DFT results

Task: estimate the DFT (r2SCAN) result for iridarsenite (iridium diarsenide).
Answer: cell volume V 212.1 Å³ and number of atoms in the cell 12

Q: What does DFT (PBEsol) give for Al5GaN4As2 [P31m]?
A: The unit cell volume (12 atoms) is 168.0 Å³.

Q: What does PET-OMAD-S (machine-learned potential) give for AuSe₂ [P6₃/mmc]?
A: The unit cell volume (Z = 2) is 143.2 Å³.

Task: estimate the WC result for GeTe₂Y₃ [P3̄m1].
Answer: cell volume 163.6 Å³ and number of atoms in the cell 6

Task: estimate the MACE-MPA-0 (machine-learned potential) result for Pb2Ti2P3Cl3 [P-6m2].
Answer: unit cell volume 215.9 Å³, number of formula units Z 1 and volume per atom 21.59 Å³

Task: estimate the DFT (PBE) result for tetragonal lead titanate [P4mm].
Answer: unit cell volume 70.27 Å³ and number of atoms in the cell 5

Task: estimate the DFT (r2SCAN) result for stillwellite-type AsBBaO₅.
Answer: unit cell volume (Z = 3) 330.7 Å³

Q: What does hybrid DFT (HSE06) give for Ag₂PbTe₄Zn [I4̄2m]?
A: The unit-cell volume is 530.5 Å³, the number of atoms in the cell is 16 and the volume per atom is 33.16 Å³.

Task: estimate the DFT (PBEsol) result for AsMo₃P₂ [P6̄m2].
Answer: conventional cell volume 87.95 Å³ and number of atoms in the cell 6

Q: What does r2SCAN+rVV10 give for Ba₂O₅Se [P2₁/c]?
A: The volume of the conventional unit cell (32 atoms) is 587.8 Å³.

Q: What does PET-OMat-S (machine-learned potential) give for Ir₃MoSi₃Ti₂ [Amm2]?
A: The conventional cell volume (18 atoms) is 261.6 Å³.

Task: estimate the DFT (r2SCAN) result for Mg2Ti3C2O3 [R-3m].
Answer: unit cell volume (hexagonal axes) 297.3 Å³ and number of atoms in the cell 30

Q: What does DFT (r2SCAN) give for N₃NbTiZr [Imm2]?
A: The unit cell volume is 129.8 Å³, the number of formula units Z is 2 and the volume per atom is 10.82 Å³.

Q: What does MACE-MPA-0 (machine-learned potential) give for LaNi2P2 [I4/mmm]?
A: The unit cell volume is 152.9 Å³ and the number of formula units Z is 2.

Q: What does DFT (r2SCAN) give for Pt2SnGe2 [C2/m]?
A: The unit cell volume is 189.7 Å³ and the number of formula units Z is 2.

Q: What does DFT (r2SCAN) give for LaLi3Al2 [P6/mmm]?
A: The cell volume V is 127.8 Å³ and the number of formula units Z is 1.